At the AM05 level, wolframite indium niobate (biaxial ε∥ = +2%, (001) plane) shows a hole effective mass (harmonic mean over directions) of 2.012 m_e.

At the r2SCAN level, CaNiO3 (space group No. 186) (remark: doubtful) shows a hole effective mass (harmonic mean over directions) of 1.610 m_e.

According to HISS, MnB2GeO6 (space group R-3) (spins ferromagnetic) (remark: doubtful) has a hole effective mass (harmonic mean over directions) of 2.628 m_e.

According to r2SCAN+D3(BJ), Y2H2Se3S (space group Pm) has a hole effective mass (harmonic mean over directions) of 0.577 m_e, a highest Γ-point phonon frequency of the simulation cell of 2382 cm^-1 and a mixing energy relative to YHSe2 and YHS2 in the Pmn21 structure of 11.39 meV atom⁻¹.

According to PBEsol, YBr3 (space group P63/m) (on the lattice of CeBr3) (remark: doubtful) has a hole effective mass (harmonic mean over directions) of 1.869 m_e.

According to PBEsol, CsNa2LaBr6 (space group No. 146) (remark: doubtful) has a hole effective mass (harmonic mean over directions) of 2.074 m_e.

According to r2SCAN, Li3Ag3In2Al4Se12 (space group No. 82) (remark: doubtful) has a hole effective mass (harmonic mean over directions) of 1.480 m_e.

At the PBEsol level, Li2BeSnSe4 (space group No. 82) (0.5 GPa) shows a hole effective mass (harmonic mean over directions) of 0.500 m_e.

At the PBEsol level, ordered Sc0.625Al0.375N (space group No. 47) shows a hole effective mass (harmonic mean over directions) of 0.279 m_e, a shear modulus (VRH average) of 167.6 GPa, an isotropic Young's modulus in the Voigt–Reuss–Hill (VRH) scheme of 401.5 GPa, a VRH Poisson's ratio of 0.198 and a polycrystalline longitudinal elastic wave velocity vl of 10.24 km s⁻¹.

At the LDA level, C2N2Se3 (space group Pnma) shows a hole effective mass (harmonic mean over directions) of 0.879 m_e.

At the TM level, K2PdH2 (space group No. 139) shows a hole effective mass (harmonic mean over directions) of 1.057 m_e.

At the MS1 level, Pb2HfZrO6 (space group No. 225) (remark: doubtful) shows a hole effective mass (harmonic mean over directions) of 0.740 m_e.

According to HLE16, YTl2BiSe2S2 (space group No. 10) (remark: doubtful) has a hole effective mass (harmonic mean over directions) of 0.627 m_e.

According to PBEsol, Sr3In4O9 (space group No. 155) (remark: doubtful) has a hole effective mass (harmonic mean over directions) of 2.048 m_e.

At the PBEsol level, HgGeF6 (space group R-3) (remark: doubtful) shows a hole effective mass (harmonic mean over directions) of 3.286 m_e.

At the TASK level, ScAgHfS4 (space group No. 74) shows a hole effective mass (harmonic mean over directions) of 0.454 m_e.

At the TASK level, Na4CdAs2 (space group No. 166) (biaxial ε∥ = +2.4%, (0001) plane) shows a hole effective mass (harmonic mean over directions) of 1.018 m_e.

At the r2SCAN level, Pd2TeSeS2 (space group No. 4) ((2+2) SL) shows a hole effective mass (harmonic mean over directions) of 1.051 m_e.

According to r2SCAN, CaTlSbI4Br2 (space group C2) has a hole effective mass (harmonic mean over directions) of 1.605 m_e.

At the SCAN+rVV10 level, MgCd3S2Se2 (space group R3m) shows a hole effective mass (harmonic mean over directions) of 0.361 m_e.

At the r2SCAN level, ordered CdS0.4Te0.6 (space group No. 44) shows a hole effective mass (harmonic mean over directions) of 0.438 m_e.

Measurements on unstrained ZnTe (zincblende, F-43m) find a hole mass of 0.6 m_e. At the r2SCAN level, zinc telluride (space group No. 181) (biaxial ε∥ = -2.4%, (11-20) plane) shows a hole effective mass (harmonic mean over directions) of 0.189 m_e, an E_strained − E_unstrained of 10.88 meV atom⁻¹ and an average of the two in-plane principal stresses (tension taken as positive) of -2.742 GPa.

According to r2SCAN, La3Ta2N5O2 (space group I4/mmm) has a hole effective mass (harmonic mean over directions) of 1.042 m_e.

According to LDA, zirconium molybdate (space group No. 164) (1.5 GPa) has a hole effective mass (harmonic mean over directions) of 2.444 m_e.